First-principles data

## AlSmGe (space group I4_1md)
DFT (r2SCAN) results
unit cell volume (12 atoms): 259.2 Å³

## CsKH2O2 (space group P1)
SevenNet-0 (machine-learned potential) results
unit cell volume (6 atoms): 104.6 Å³

## Zn3PAs (space group Pmm2)
MACE-MPA-0 (machine-learned potential) results
unit cell volume: 99.16 Å³
number of atoms in the cell: 5

## SnCo3Nb2 (space group P6_3/mmc)
MACE-MPA-0 (machine-learned potential) results
unit cell volume (12 atoms): 173.5 Å³

## Zn2RhTi3 (space group P4mm)
DFT (LDA) results
unit cell volume: 86.74 Å³
number of formula units Z: 1
volume per atom: 14.46 Å³

## Ca2CrNbO6 (space group P21/c)
r2SCAN+U results
unit cell volume (Z = 2): 229.6 Å³
volume per atom: 11.48 Å³

## TeSe2 (space group C2)
rev-vdW-DF2 results
unit cell volume (Z = 2): 165.6 Å³

## CdAg4 (space group Immm)
PET-MAD-S 1.6 (machine-learned potential) results
unit cell volume: 180.1 Å³
number of formula units Z: 2